{"formula": "MnZn3", "sg": "Pm-3m", "xc": "optB88-vdW", "remark": "doubtful", "volume of the unit cell [Å³]": 53.87, "number of atoms in the cell": 4}
{"formula": "lithium orthogermanate (Li₄GeO₄)", "sg": "P1̄", "xc": "MACE-MPA-0 (machine-learned potential)", "volume of the unit cell [Å³]": 185.8, "number of atoms in the cell": 18}
{"formula": "GeZr3O8", "sg": "I4/mmm", "xc": "DFT (r2SCAN)", "volume of the unit cell (Z = 2) [Å³]": 253.1, "volume per atom [Å³]": 10.54}
{"formula": "YCr(BO₃)₂", "sg": "R3̄", "xc": "DFT (r2SCAN)", "volume of the unit cell (hexagonal axes) [Å³]": 305.4, "number of atoms in the cell": 30}
{"formula": "silicon (Si)", "sg": "C2/m", "xc": "DFT (r2SCAN)", "volume of the unit cell (16 atoms) [Å³]": 334.5}
{"formula": "La₂PtO₅", "sg": "C2/m", "xc": "DFT (r2SCAN)", "volume of the unit cell [Å³]": 457.0, "number of atoms in the cell": 32, "volume per atom [Å³]": 14.28}
{"formula": "ZrTi3Bi2P2", "sg": "P3m1", "xc": "PET-MAD-S 1.6 (machine-learned potential)", "volume of the unit cell [Å³]": 156.0, "number of atoms in the cell": 8}
{"formula": "Rb₂BaPaS₄", "sg": "P2/m", "xc": "r²SCAN+rVV10", "volume of the unit cell (Z = 1) [Å³]": 249.5}
{"formula": "wurtzite ZnSe", "sg": "P63mc", "xc": "DFT (PBEsol)", "volume of the unit cell [Å³]": 89.25, "number of atoms in the cell": 4, "volume per atom [Å³]": 22.31}
{"formula": "LaMnFeGe₂", "sg": "I4̄m2", "xc": "DFT (PBE)", "volume of the unit cell (10 atoms) [Å³]": 180.2, "volume per atom [Å³]": 18.02}
{"formula": "RbKS", "sg": "P42/mmc", "xc": "MS-B86bl", "volume of the unit cell (Z = 2) [Å³]": 235.3}
{"formula": "Sc₄RuNi₂Zn", "sg": "R3̄m", "xc": "DFT (PBEsol)", "volume of the unit cell (hexagonal axes) [Å³]": 386.3, "number of formula units Z": 3}
{"formula": "Hf₂ZrTiO₈", "sg": "P4̄m2", "xc": "DFT (PBE)", "volume of the unit cell [Å³]": 132.5, "number of atoms in the cell": 12}
{"formula": "KSbSe₂", "sg": "P1̄", "xc": "rev-vdW-DF2", "volume of the unit cell (Z = 4) [Å³]": 489.0}
{"formula": "Hg2Zn2S3Se", "sg": "Cm", "xc": "DFT (r2SCAN)", "volume of the unit cell [Å³]": 374.9, "number of formula units Z": 2}
{"formula": "Ti₃Se₅", "sg": "C2/c", "xc": "DFT (r2SCAN)", "volume of the unit cell (32 atoms) [Å³]": 668.9, "volume per atom [Å³]": 20.90}
{"formula": "silver (Ag)", "sg": "Fm3̄m", "xc": "SevenNet-l3i5 (machine-learned potential)", "volume of the unit cell (4 atoms) [Å³]": 72.28}
{"formula": "InAu2Sb", "sg": "P4/mmm", "xc": "DFT (PBEsol)", "volume of the unit cell (Z = 1) [Å³]": 89.60, "volume per atom [Å³]": 22.40}
{"formula": "SrNiSn3", "sg": "Cmmm", "xc": "DFT (r2SCAN)", "volume of the unit cell (Z = 4) [Å³]": 502.4}
{"formula": "TiPtGeSi", "sg": "Pmn21", "xc": "DFT (PBEsol)", "volume of the unit cell [Å³]": 120.8, "number of formula units Z": 2}
{"formula": "Cs₂IrClBr₅", "sg": "I4mm", "xc": "MACE-MPA-0 (machine-learned potential)", "volume of the unit cell [Å³]": 662.6, "number of formula units Z": 2}
{"formula": "BaNiCu", "sg": "P2₁/m", "xc": "r²SCAN+rVV10", "volume of the unit cell [Å³]": 169.1, "number of atoms in the cell": 6, "volume per atom [Å³]": 28.19}
{"formula": "Rb4MgP2", "sg": "R-3m", "xc": "hybrid DFT (HSE06)", "volume of the unit cell (hexagonal axes, 21 atoms) [Å³]": 866.4}
{"formula": "MgPb₃Sn₂Se₆", "sg": "P3m1", "xc": "DFT (r2SCAN)", "volume of the unit cell [Å³]": 327.1, "number of atoms in the cell": 12}